Simulation summary

When monoclinic NaGaSi₂O₆ in C2/c, No. 15 is calculated with r2SCAN meta-GGA, the unit cell volume is 418.0 Å³ and the number of formula units Z is 4.
When cubic TlHgCl₃ in Pm-3m, No. 221 is calculated with DFT (PBE), the unit cell volume is 151.7 Å³, the number of formula units Z is 1 and the volume per atom is 30.34 Å³.